First-principles data

## antiperovskite Sm3InN
DFT (r2SCAN) results
conventional cell volume (5 atoms): 120.7 Å³
volume per atom: 24.14 Å³

## Sr2HfPbO6 (Fm-3m)
DFT (LDA) results
conventional cell volume (Z = 4): 566.5 Å³

## Ir2PtNi (I-4m2)
HSEsol results
conventional cell volume (8 atoms): 105.1 Å³

## CrTiCN (P4/mmm)
MACE-MPA-0 (machine-learned potential) results
remark: not the ground state
conventional cell volume (Z = 1): 35.76 Å³
volume per atom: 8.941 Å³

## Hg2SeS (P-4m2)
SevenNet-0 (machine-learned potential) results
conventional cell volume: 115.7 Å³
number of formula units Z: 1

## Mn3GaN (Pm-3m)
DFT (LDA) results
conventional cell volume (Z = 1): 50.32 Å³

## InGa3N4 (Pm)
DFT (r2SCAN) results
conventional cell volume: 98.85 Å³
number of atoms in the cell: 8

## MoCoRh5Ga (Pmmm)
hybrid DFT (HSE06) results
conventional cell volume (8 atoms): 106.2 Å³

## BaAg2SnS3Se (P1)
MACE-MPA-0 (machine-learned potential) results
conventional cell volume (Z = 1): 213.7 Å³
volume per atom: 26.72 Å³

## TiMo2Ga (P4/mmm)
r2SCAN+SOC results
conventional cell volume: 61.29 Å³
number of formula units Z: 1

## ZrOs2 (P63/mmc)
PET-OMAD-S (machine-learned potential) results
conventional cell volume (Z = 4): 197.4 Å³
volume per atom: 16.45 Å³

## CrFe2ZnN (P4/mmm)
SevenNet-0 (machine-learned potential) results
conventional cell volume (Z = 1): 54.00 Å³
volume per atom: 10.80 Å³